Calculated properties

Crystal, Symmetry, Case, Theory, Remark, Result
Y3PdGe3, C2/m, -, r²SCAN, -, stiffness coefficient c44 67.2 GPa; stiffness coefficient c55 53.0 GPa; stiffness coefficient c66 63.6 GPa; stiffness coefficient c15 -2.4 GPa; stiffness coefficient c25 4.6 GPa; stiffness coefficient c35 3.6 GPa
KSb3O8(0001) surface, P-3m1, slab: large, the study of adsorption in HSE06+D4 (starting from r2SCAN's structures), -, OH adsorption energy (HSE06+D4) 2.34 eV
Nb-Rh-Cu-In compound NbRhCuIn, F-43m, -, HISS, -, calculated largest energy gap near the Fermi level 0.301 eV; calculated energy gap between occupied and unoccupied states 0.301 eV
junction between In0.6875Al0.3125As0.0625Sb0.9375 and InxAl1−xSb (x = 0.5) (substrate: In0.5Al0.5Sb(001)), -, -, HSE06 + spin-orbit coupling, -, conduction band lineup (In0.5Al0.5Sb measured from In0.6875Al0.3125As0.0625Sb0.9375) 0.306 eV; valence band lineup (In0.6875Al0.3125As0.0625Sb0.9375 measured from In0.5Al0.5Sb) 0.102 eV; calculated Eg(In0.6875Al0.3125As0.0625Sb0.9375) 0.599 eV; calculated Eg(In0.5Al0.5Sb) 1.007 eV
barium ruthenium zinc oxide (Ba2RuZnO6), Fm-3m, -, WC, not the ground state, density of electronic states g(E) within roughly 0.2 eV on either side of the Fermi level 0.511 states/eV per atom; spin polarization near the Fermi level 90.71 %; max. atomic spin moment ms 0.921 Bohr magnetons
film of Hf3Si2 on c-BN(001), -, -, r²SCAN, -, energy per unit interface area 3.12 J/m²
VCu3, Fm-3m, -, GGA-PBEsol, -, lowest optical phonon frequency at Γ (imaginary shown as negative) 183.4 cm-1
Mg2TiGeN4, Pmn2_1, -, r²SCAN, -, Ti 3d orbital occupancy per atom 2.2; barycentre of the filled part of the Ti 3d band referenced to the valence band edge Ev -2.15 eV; Ge 4s orbital occupancy per atom 1.0; barycentre of the filled part of the Ge 4s band referenced to the valence band edge Ev -10.22 eV; Ge 4p orbital occupancy per atom 1.2; barycentre of the filled part of the Ge 4p band referenced to the valence band edge Ev -3.54 eV